Calculated properties

## OsCrRbO₆ (P312)
r2SCAN meta-GGA results
Curie Weiss temperature: -309 K

## SrNb(BO3)2 (P-1)
r2SCAN meta-GGA results
Curie Weiss temperature: 9.4 K

## PbFeIO6 (P312)
r2SCAN meta-GGA results
Curie Weiss temperature: -51 K

## HfTiI6 (C2/m)
r2SCAN+U+rVV10 results
Curie Weiss temperature: -169 K

## RuInF₆ (R3̄)
r2SCAN meta-GGA results
Curie Weiss temperature: -0.84 K

## MnLiRb₂Br₆ (P3̄m1)
r2SCAN meta-GGA results
Curie Weiss temperature: 289 K

## Bi₂IrY₆ (P6̄2m)
r2SCAN meta-GGA results
Curie Weiss temperature: 347 K

## TcLiNaBr₆ (P3̄1c)
r2SCAN+rVV10 results
Curie Weiss temperature: -44 K

## Cr₂YCaO₈ (F222)
r2SCAN+U results
Curie Weiss temperature: 14 K

## CrHfTaO6 (P42nm)
r2SCAN+U results
Curie Weiss temperature: -9.6 K

## TcPdI₆ (C2/m)
r2SCAN+rVV10 results
Curie Weiss temperature: -117 K